{"formula": "C39H31NO4S", "sg": "P1, No. 1", "xc": "r²SCAN+rVV10", "distance to the convex hull [meV/atom]": 208, "crystal binding energy relative to isolated atoms [eV per atom]": 5.23, "D_calc [g/cm3]": 1.37}
{"formula": "HgInAlTe2Se2", "sg": "P1, No. 1", "xc": "r²SCAN+rVV10", "distance to the convex hull [meV/atom]": 48, "crystal binding energy relative to isolated atoms [eV per atom]": 3.06, "D_calc [g/cm3]": 5.94, "formation enthalpy with spin-orbit coupling [eV per atom]": -0.550}
{"formula": "K2PaTaO6", "sg": "P4mm, No. 99", "xc": "r2SCAN", "distance to the convex hull [meV/atom]": 18, "crystal binding energy relative to isolated atoms [eV per atom]": 6.44, "D_calc [g/cm3]": 6.57, "formation enthalpy with spin-orbit coupling [eV per atom]": -3.139}
{"formula": "RbVI3", "sg": "P63cm, No. 185", "xc": "r²SCAN+U+rVV10", "distance to the convex hull [meV/atom]": 2, "D_calc [g/cm3]": 4.58, "formation enthalpy with spin-orbit coupling [eV per atom]": -1.129}